Computed values

LuRhCu4 (F-43m); r²SCAN; conventional cell volume (Z = 4) 329.5 Å³; volume per atom 13.73 Å³
ordered K0.5Li0.5NbO3 (R3); PBEsol; unit-cell volume (hexagonal axes) 370.7 Å³; number of atoms in the cell 30
GaAlP2 (P3m1); GFN1-xTB (tight binding); conventional cell volume 87.72 Å³; number of formula units Z 1; volume per atom 21.93 Å³
ZnCdTe2 (Cm); PBEsol; unit cell volume 494.0 Å³; number of formula units Z 4
Pd3Eu2 (Immm); PBEsol; cell volume V 212.0 Å³; number of atoms in the cell 10; volume per atom 21.20 Å³
Ba2TlCsBr6 (R3); r²SCAN; unit cell volume (hexagonal axes) 1364 Å³; number of atoms in the cell 30
Ba7I2F12 (P-6); r²SCAN; volume of the conventional unit cell 437.0 Å³; number of formula units Z 1
ZnPdLa2P2O2 (P-4m2); PBEsol; volume of the unit cell (Z = 1) 137.7 Å³
MoW2 (Cmmm); PBEsol; unit cell volume 186.8 Å³; number of formula units Z 4
AlSc2YN4 (R3m); r²SCAN; cell volume (hexagonal axes, 24 atoms) 273.4 Å³; volume per atom 11.39 Å³
SnTi3Y4O14 (R-3m); PET-MAD-S 1.6 (machine-learned potential); unit cell volume (hexagonal axes, Z = 3) 791.5 Å³
zinc-blende SiGe; PBEsol; volume of the conventional unit cell 171.9 Å³; number of formula units Z 4
Al5NiCoRu3 (P4mm); PBEsol; unit cell volume (10 atoms) 125.7 Å³; volume per atom 12.57 Å³
Au6TiHf3 (Amm2); r²SCAN; cell volume V 367.5 Å³; number of formula units Z 2
NiMn3C (P4/mmm); PBEsol (remark: doubtful); unit cell volume 52.53 Å³; number of formula units Z 1; volume per atom 10.51 Å³
AgAuCd2 (Fm-3m); PBEsol; unit cell volume 290.2 Å³; number of atoms in the cell 16
OsInBaO6 (P312); r²SCAN; conventional cell volume (9 atoms) 143.3 Å³; volume per atom 15.92 Å³
Ba2TeSeO6 (Pm); SevenNet-l3i5 (machine-learned potential); volume of the unit cell (10 atoms) 190.0 Å³; volume per atom 19.00 Å³
tetragonal SrTiO3 (I4/mcm); PET-MAD-S 1.6 (machine-learned potential); volume of the unit cell (Z = 4) 238.1 Å³
La2ScZn (Imm2); r²SCAN; unit cell volume (Z = 2) 226.4 Å³
cubic zirconium(IV) carbide; rSCAN; cell volume (8 atoms) 104.2 Å³; volume per atom 13.02 Å³
AgLaSrSTe2 (Cmcm); r2SCAN+D3(BJ)-ATM; cell volume 704.0 Å³; number of atoms in the cell 24
Al2ZnSb2Te (Cm); HSEsol; unit cell volume (12 atoms) 343.1 Å³
Cs2AcLaSe4 (P2/m); rev-vdW-DF2; cell volume V (Z = 1) 295.2 Å³; volume per atom 36.90 Å³